Calculated properties

formula & space group & method & result \\
\hline
monoclinic Rb2AsGeH & #11 & r2SCAN+rVV10 & conventional cell volume (Z = 2) 278.4 Å³ \\
tetragonal SrTaO3 & #127 & r²SCAN & unit cell volume (10 atoms) 130.6 Å³ \\
orthorhombic SnGe3 & #44 & GFN1-xTB (tight binding) & unit cell volume 417.8 Å³; number of formula units Z 4; volume per atom 26.11 Å³ \\
monoclinic Pt2PdRuGe2Si2 & #6 & MACE-MPA-0 (machine-learned potential) & volume of the conventional unit cell 124.2 Å³; number of atoms in the cell 8 \\
trigonal MgSnVCl6 & #163 & r2SCAN+U & volume of the unit cell 443.5 Å³; number of formula units Z 2; volume per atom 24.64 Å³ \\
tetragonal PrCo2B2 & #139 & PET-OMat-S (machine-learned potential) & unit-cell volume (10 atoms) 129.7 Å³ \\
ScIn3N4 & Cm & PET-MAD-S 1.6 (machine-learned potential) & unit cell volume (16 atoms) 245.3 Å³; volume per atom 15.33 Å³ \\
stannite Cu2CdSnSe4 & I-42m & r²SCAN & cell volume V 392.5 Å³; number of formula units Z 2 \\
rhombohedral ZnGeS3 & #160 & rev-vdW-DF2 & conventional cell volume (hexagonal axes, Z = 3) 293.5 Å³ \\
LiSc2NbO6 & Pm & SevenNet-0 (machine-learned potential) & unit cell volume (Z = 1) 141.6 Å³; volume per atom 14.16 Å³ \\
rhombohedral Zn5S3Te2 & #160 & PET-OMat-S (machine-learned potential) & volume of the conventional unit cell (hexagonal axes) 714.5 Å³; number of formula units Z 3 \\
rhombohedral Tl3CeY3Se8 & #166 & r2SCAN+rVV10 & unit cell volume (hexagonal axes) 1368 Å³; number of formula units Z 3; volume per atom 30.40 Å³ \\